Crystal  Symmetry  Method  Result
Ba$_{3}$Gd$_{2}$O$_{12}$W$_{2}$  Pn$\bar{3}$m  HSE06  unit-cell volume (38 atoms) 590.9 Å³
C15 Co$_{2}$Nb  Fd$\bar{3}$m  r²SCAN  unit-cell volume (Z = 8) 297.0 Å³
Cu$_{4}$Zn$_{3}$  C2/m  r²SCAN  unit cell volume 172.2 Å³; number of atoms in the cell 14; volume per atom 12.30 Å³
gamma-BrH$_{4}$N  P4/nmm  rev-vdW-DF2  conventional cell volume (12 atoms) 131.6 Å³
GePdPtSi  Pmc2$_{1}$  PET-OMAD-S (machine-learned potential)  cell volume V (Z = 2) 122.7 Å³
Nb4V2Mo3  P-3m1  r²SCAN  unit cell volume (9 atoms) 144.9 Å³; volume per atom 16.10 Å³
zinc blende beryllium telluride  -  revPBE  cell volume V (Z = 4) 181.6 Å³
SrCuSn3  I4mm  HSE06  conventional cell volume (10 atoms) 261.7 Å³; volume per atom 26.17 Å³
AgAl$_{3}$Cu  Cm  PBEsol  volume of the unit cell (Z = 2) 151.1 Å³; volume per atom 15.11 Å³
AsAuC$_{2}$Ti$_{4}$  P$\bar{6}$m2  PBEsol  cell volume (8 atoms) 105.8 Å³; volume per atom 13.23 Å³
BaO$_{6}$PbTi$_{2}$  P4/mmm  PBEsol  volume of the conventional unit cell (Z = 1) 123.0 Å³
Li$_{2}$MgS$_{4}$Si  Pmn2$_{1}$  r²SCAN+rVV10  cell volume V (16 atoms) 318.2 Å³